DFT results

Task: estimate the r²SCAN result for Rh4Zn3Ge (I4/mmm).
Answer: avg. Im ε_inter for λ from 800 to 2500 nm 15

Q: What does r²SCAN give for Sc2RuGa (P4/mmm)?
A: The avg. Im ε_inter for λ from 800 to 2500 nm is 16.

Task: estimate the r²SCAN result for AlNb4GeC2 (P-6m2).
Answer: avg. Im ε_inter for λ from 800 to 2500 nm 36

Task: estimate the r²SCAN result for Al4NiLu (Cmcm).
Answer: avg. Im ε_inter for λ from 800 to 2500 nm 38